DFT results

Q: What does r2SCAN+rVV10 give for a (010) slab of PtY3O (#63)?
A: The electron work function is 3.33 eV.

Q: What does r2SCAN meta-GGA give for a (10-11) slab of Al7Mg6 (#166)?
A: The electron work function is 3.72 eV.

Q: What does r2SCAN meta-GGA give for a (301) slab of Al3TaZr4 (#140)?
A: The electron work function is 3.79 eV.

Q: What does DFT-LDA give for the (0001) surface of Fe2Co3 (R-3m) (4.0 Å film)?
A: The electron work function is 4.65 eV.

Q: What does r2SCAN meta-GGA give for a (11-20) slab of Mn3NbTa2 (#164) (spin polarization neglected)?
A: The electron work function is 4.67 eV.

Q: What does PBEsol+SOC give for a (100) film of SnTe5 (~11 Å thick, outermost Te replaced by Se)?
A: The electron work function is 5.48 eV.

Task: estimate the DFT (PBEsol) result for a (112) slab of Rh3Ni (#139).
Answer: electron work function 5.27 eV

Task: estimate the DFT-LDA result for a (100) slab of In5N2P2Sb (#119) (7.8 Å thin film) (remark: doubtful).
Answer: electron work function 4.42 eV